Crystal  Symmetry  Theory  Density [g/cm³]  E_compound − E_competing phases [meV/atom]  E_coh per atom [eV/atom]  Density of states at the Fermi level [per eV per atom]
Zr2MgN3  Pnma, No. 62  r2SCAN meta-GGA  5.95  5  6.32  0.16